Calculated properties

At the HSE level, lanthanum at the strontium position (La_Sr) in Sr₅Ge₂N₆ in C2/c (8f (0.16, 0.41, 0.72)) shows a transition level above valence band (+1/0) of 2.51 eV and a transition level below conduction band (+1/0) of 0.00 eV.

At the DD-RSH-CAM level, phosphorus at the silicon position (P_Si) in barium disilicate in C2/c (8f (0.07, 0.11, 0.77)) shows a transition level above valence band (+1/-1) of 7.13 eV and a transition level below conduction band (+1/-1) of 1.99 eV.

At the r²SCAN level, Ba on Hf's site next to Si on Hf's site in monoclinic HfO2 in P21/c (remark: the host may rearrange around Ba_Hf–Si_Hf(0)) shows a transition level above valence band (0/-2) of 1.12 eV.

According to r2SCAN with HSE06 band edges, selenium at the antimony position (Se_Sb) in half-Heusler TbPtSb (remark: further charges may be stable; 4f levels left out) has a transition level above valence band (+1/0) of 0.81 eV and a transition level below conduction band (+1/0) of 0.00 eV.

According to HSE, the hydrogen interstitial complexed with carbon at the aluminum position (Hᵢ–C_Al) in sapphire (alumina) (remark: C_Al–H_i(+2) may not be converged) has a transition level above valence band (+2/0) of 3.44 eV and a transition level below conduction band (+2/0) of 4.67 eV.

According to r²SCAN, B on Si's site next to La on Hf's site in HfSiO4 in I41/amd (remark: the host may rearrange around B_Si–La_Hf(+1)) has a transition level above valence band (+1/0) of -0.13 eV.

At the HSE level, fluorine at the oxygen position (F_O) in LaY₇O₁₂ in C2/c (8f (0.13, 0.36, 0.03)) (remark: further charges may be stable) shows a transition level above valence band (+1/0) of 4.87 eV, a transition level below conduction band (+1/0) of 0.70 eV, a transition level above valence band (0/-1) of 5.55 eV and a transition level below conduction band (0/-1) of 0.02 eV.

At the HSE level, zirconium at the terbium position (Zr_Tb) in CsTbZnSe₃ in Cmcm (remark: 4f levels left out) shows a transition level above valence band (+1/0) of 2.04 eV, a transition level below conduction band (+1/0) of 0.95 eV, a transition level above valence band (0/-1) of 2.94 eV and a transition level below conduction band (0/-1) of 0.04 eV.

At the HSE level, Ca on Sc's site in Ca2ScSbO6 in P21/c (remark: further charges may be stable) shows a transition level above valence band (+1/-1) of 0.68 eV and a transition level below conduction band (+1/-1) of 5.11 eV.

According to r2SCAN with HSE06 band edges, a native oxygen interstitial (Oᵢ) in SrAl₂GeO₆ in C2/c has a transition level above valence band (+2/+1) of 0.21 eV, a transition level below conduction band (+2/+1) of 5.40 eV, a transition level above valence band (+1/0) of 0.73 eV, a transition level below conduction band (+1/0) of 4.88 eV, a transition level above valence band (0/-2) of 2.76 eV and a transition level below conduction band (0/-2) of 2.86 eV.

At the r2SCAN with HSE06 band edges level, a gold antisite on the barium site (Au_Ba) in BaAuSF in Cmme (remark: further charges may be stable) shows a transition level above valence band (-1/-2) of 2.02 eV, a transition level below conduction band (-1/-2) of 0.34 eV, a transition level above valence band (-2/-3) of 2.23 eV and a transition level below conduction band (-2/-3) of 0.13 eV.

According to r2SCAN with HSE06 band edges, an oxygen-site vacancy (V_O) in Ba₆SnNb₄O₁₈ in R-3m (18h site at (0.16, 0.84, 0.53)) (remark: further charges may be stable) has a transition level above valence band (+2/+1) of 3.55 eV and a transition level above valence band (+1/0) of 4.03 eV.